First-principles data

1. NV⁻ in 3C-SiC ([¹³C] = 3.6%, [²⁹Si] = 0.5%): r2SCAN hyperfine tensors nuclear memories per centre 0.548